Calculated properties

* La2MgAg3Ga4 [P-4m2]: r2SCAN meta-GGA mean Bader basin volume (La) 23.9 Å³, mean Bader basin volume (Mg) 7.2 Å³, mean Bader basin volume (Ag) 23.8 Å³, mean Bader basin volume (Ga) 22.2 Å³
* HgBe2In2I6 [P-1]: r²SCAN+rVV10 mean Bader basin volume (Hg) 39.1 Å³, mean Bader basin volume (Be) 2.7 Å³, mean Bader basin volume (In) 30.1 Å³, mean Bader basin volume (I) 46.8 Å³
* MgAl5 [P1]: r2SCAN meta-GGA mean Bader basin volume (Mg) 6.1 Å³, mean Bader basin volume (Al) 19.1 Å³
* BaScAs [P4/nmm]: r²SCAN+rVV10 mean Bader basin volume (Ba) 44.0 Å³, mean Bader basin volume (Sc) 14.2 Å³, mean Bader basin volume (As) 41.0 Å³
* Rh4Pt [Immm]: r2SCAN meta-GGA mean Bader basin volume (Rh) 13.6 Å³, mean Bader basin volume (Pt) 15.6 Å³
* CaPd2F6 [C2/c]: r2SCAN meta-GGA mean Bader basin volume (Ca) 12.7 Å³, mean Bader basin volume (Pd) 16.2 Å³, mean Bader basin volume (F) 14.6 Å³
* Y2Ni3PtSi4 [P-4m2]: r2SCAN meta-GGA mean Bader basin volume (Y) 14.2 Å³, mean Bader basin volume (Ni) 14.6 Å³, mean Bader basin volume (Pt) 22.6 Å³, mean Bader basin volume (Si) 14.3 Å³
* W2Pd3Pt4 [C2/m]: r2SCAN meta-GGA mean Bader basin volume (W) 13.1 Å³, mean Bader basin volume (Pd) 14.2 Å³, mean Bader basin volume (Pt) 16.6 Å³
* BaAg3F6 [Cmmm]: r2SCAN meta-GGA mean Bader basin volume (Ag) 21.6 Å³, mean Bader basin volume (Ba) 23.9 Å³, mean Bader basin volume (F) 15.2 Å³
* C12H8N6O2S2 [P-1]: r²SCAN+rVV10 mean Bader basin volume (C) 9.3 Å³, mean Bader basin volume (H) 5.4 Å³, mean Bader basin volume (O) 15.3 Å³, mean Bader basin volume (N) 14.2 Å³, mean Bader basin volume (S) 19.4 Å³
* Sr2CaO3 [Fddd]: r2SCAN meta-GGA mean Bader basin volume (Sr) 16.6 Å³, mean Bader basin volume (Ca) 12.3 Å³, mean Bader basin volume (O) 16.9 Å³
* La7Zn3N2 [Cmmm]: r2SCAN meta-GGA mean Bader basin volume (La) 25.9 Å³, mean Bader basin volume (Zn) 33.8 Å³, mean Bader basin volume (N) 14.3 Å³
* Cs2CuMgCl5 [Cmc2_1]: r²SCAN+rVV10 mean Bader basin volume (Cs) 35.8 Å³, mean Bader basin volume (Cu) 15.9 Å³, mean Bader basin volume (Mg) 5.8 Å³, mean Bader basin volume (Cl) 32.2 Å³
* Ca7Bi3N2 [Cmmm]: r²SCAN+rVV10 mean Bader basin volume (Ca) 14.6 Å³, mean Bader basin volume (Bi) 51.6 Å³, mean Bader basin volume (N) 19.6 Å³
* Na3PaU2N6 [C2/m]: r2SCAN meta-GGA mean Bader basin volume (Na) 9.2 Å³, mean Bader basin volume (Pa) 17.4 Å³, mean Bader basin volume (U) 17.1 Å³, mean Bader basin volume (N) 17.3 Å³
* tripotassium phosphide (K3P) [P6_3/mmc]: r²SCAN+rVV10 mean Bader basin volume (K) 26.0 Å³, mean Bader basin volume (P) 59.1 Å³
* CuAl [Pmmn]: r2SCAN meta-GGA mean Bader basin volume (Cu) 17.0 Å³, mean Bader basin volume (Al) 9.4 Å³
* Ba2Mg12In5 [R-3m]: r2SCAN meta-GGA mean Bader basin volume (Ba) 31.3 Å³, mean Bader basin volume (Mg) 16.3 Å³, mean Bader basin volume (In) 47.5 Å³
* C20H8O6 [I41md]: r²SCAN+rVV10 mean Bader basin volume (C) 9.3 Å³, mean Bader basin volume (H) 6.0 Å³, mean Bader basin volume (O) 17.9 Å³
* SrMg2CoGa [P4/mmm]: r2SCAN meta-GGA mean Bader basin volume (Sr) 21.9 Å³, mean Bader basin volume (Mg) 10.8 Å³, mean Bader basin volume (Co) 39.9 Å³, mean Bader basin volume (Ga) 29.1 Å³
* Mg2NiAg [P4/mmm]: r2SCAN meta-GGA mean Bader basin volume (Mg) 5.8 Å³, mean Bader basin volume (Ni) 24.6 Å³, mean Bader basin volume (Ag) 27.5 Å³
* Ti4Pt2Cu3 [P-3m1]: r2SCAN meta-GGA mean Bader basin volume (Ti) 10.3 Å³, mean Bader basin volume (Pt) 24.3 Å³, mean Bader basin volume (Cu) 14.9 Å³
* HfTiCSe [P6_3mc]: r2SCAN meta-GGA mean Bader basin volume (Hf) 12.4 Å³, mean Bader basin volume (Ti) 9.3 Å³, mean Bader basin volume (C) 14.5 Å³, mean Bader basin volume (Se) 22.6 Å³
* Dy2Rh3Si5 [Ibam]: r2SCAN meta-GGA mean Bader basin volume (Dy) 15.6 Å³, mean Bader basin volume (Rh) 19.7 Å³, mean Bader basin volume (Si) 14.4 Å³
* Sc4SnGeC [Cmcm]: r2SCAN meta-GGA mean Bader basin volume (Sc) 11.8 Å³, mean Bader basin volume (Sn) 40.4 Å³, mean Bader basin volume (Ge) 37.0 Å³, mean Bader basin volume (C) 16.1 Å³
* BaPb2GeCl8 [P2/m]: r²SCAN+rVV10 mean Bader basin volume (Ba) 26.0 Å³, mean Bader basin volume (Pb) 23.7 Å³, mean Bader basin volume (Ge) 17.6 Å³, mean Bader basin volume (Cl) 29.7 Å³
* TiO(SeO4) [Pnma]: r2SCAN meta-GGA mean Bader basin volume (Ti) 7.0 Å³, mean Bader basin volume (Se) 8.2 Å³, mean Bader basin volume (O) 16.4 Å³
* BaAg2Zn [R3m]: r2SCAN meta-GGA mean Bader basin volume (Ba) 31.0 Å³, mean Bader basin volume (Ag) 26.6 Å³, mean Bader basin volume (Zn) 21.6 Å³
* Cu2PS3 [Imm2]: r2SCAN meta-GGA mean Bader basin volume (Cu) 13.4 Å³, mean Bader basin volume (P) 13.6 Å³, mean Bader basin volume (S) 21.2 Å³
* TiRhPtSn [I-4m2]: r2SCAN meta-GGA mean Bader basin volume (Ti) 9.8 Å³, mean Bader basin volume (Rh) 17.7 Å³, mean Bader basin volume (Pt) 20.3 Å³, mean Bader basin volume (Sn) 16.3 Å³
* Rb3NaFe2Cl8 [C2/m]: r²SCAN+U+rVV10 mean Bader basin volume (Rb) 29.2 Å³, mean Bader basin volume (Na) 8.6 Å³, mean Bader basin volume (Fe) 13.4 Å³, mean Bader basin volume (Cl) 34.7 Å³
* Nb2Rh2GaSb [I-42d]: r2SCAN meta-GGA mean Bader basin volume (Nb) 15.3 Å³, mean Bader basin volume (Rh) 20.8 Å³, mean Bader basin volume (Ga) 16.6 Å³, mean Bader basin volume (Sb) 22.8 Å³